Simulation summary

crystal	space group	method	mean Bader basin volume V_Bader of Na [Å^3]	mean Bader basin volume V_Bader of Pb [Å^3]	mean Bader basin volume V_Bader of In [Å^3]	mean Bader basin volume V_Bader of Br [Å^3]
Br6In2NaPb	#146	r²SCAN+rVV10	9.8	25.9	25.8	40.9